Pd2NiCd (Pmm2)
functional: PBE
volume of the unit cell: 61.29 Å³
number of atoms in the cell: 4

hexagonal Sc2LaSi6 (P6/mmm)
functional: PBEsol
unit cell volume: 161.9 Å³
number of atoms in the cell: 9
volume per atom: 17.99 Å³

tetragonal Sn2SiGeO8 (I-4m2)
functional: HSE06
volume of the unit cell (24 atoms): 262.8 Å³

cubic Co8N (Fm-3m)
functional: MACE-MPA-0 (machine-learned potential)
volume of the conventional unit cell: 372.2 Å³
number of atoms in the cell: 36

rhombohedral TiVO3 (R3c)
functional: r2SCAN
volume of the unit cell (hexagonal axes, 30 atoms): 306.6 Å³

tetragonal Ta4ZrRh (P4/mmm)
functional: r2SCAN+SOC
unit cell volume (6 atoms): 107.9 Å³

rhombohedral Rb5CuAs2 (R-3m)
functional: MACE-MPA-0 (machine-learned potential)
conventional cell volume (hexagonal axes): 860.4 Å³
number of formula units Z: 3

tetragonal FeRhCo2 (P4/mmm)
functional: r2SCAN
unit cell volume: 48.72 Å³
number of atoms in the cell: 4

CuMg3Zn2 (Amm2)
functional: HSE06
unit cell volume: 218.1 Å³
number of atoms in the cell: 12

orthorhombic Zr4PtCu (Cmmm)
functional: PBEsol
unit-cell volume (Z = 2): 229.7 Å³

tetragonal Y2ON (I41/amd)
functional: r2SCAN
cell volume V: 227.0 Å³
number of formula units Z: 4
volume per atom: 14.19 Å³

tetragonal HfNI (hafnium nitride iodide) (P4/nmm)
functional: r2SCAN+D3(BJ)
unit cell volume (Z = 2): 130.5 Å³
volume per atom: 21.76 Å³

B1 silver(I) fluoride
functional: r2SCAN
volume of the unit cell (8 atoms): 119.2 Å³

hexagonal Zr5TiIn3 (P63/mcm)
functional: r2SCAN
volume of the unit cell (Z = 2): 395.3 Å³
volume per atom: 21.96 Å³

hexagonal Ac3AgSnS7 (P63)
functional: HSE06
cell volume: 615.8 Å³
number of formula units Z: 2
volume per atom: 25.66 Å³

orthorhombic TlFe2S2 (Cmcm)
functional: r2SCAN
unit-cell volume (Z = 4): 392.6 Å³

rhombohedral RaTiF6 (R-3m)
functional: r2SCAN
cell volume (hexagonal axes): 362.1 Å³
number of formula units Z: 3

hexagonal CrMoN2 (P-6m2)
functional: LDA
remark: not the ground state
unit cell volume: 35.27 Å³
number of atoms in the cell: 4
volume per atom: 8.816 Å³

monoclinic PtPdNi2Si4 (Pm)
functional: PET-OMat-S (machine-learned potential)
unit cell volume (16 atoms): 219.0 Å³
volume per atom: 13.69 Å³

monoclinic Ba3GaTiN4 (C2/c)
functional: r2SCAN
conventional cell volume: 1451 Å³
number of formula units Z: 8

Ir4Mg2CdSi (Fmm2)
functional: r2SCAN
unit-cell volume (Z = 4): 464.9 Å³

rhombohedral Y2Rh3Ge (R-3m)
functional: r2SCAN
cell volume (hexagonal axes, 18 atoms): 317.9 Å³

trigonal TaNb4CN4 (P3m1)
functional: PBEsol
unit cell volume: 107.6 Å³
number of atoms in the cell: 10

HfO2 (Pca21)
functional: optB88-vdW
conventional cell volume (Z = 4): 135.4 Å³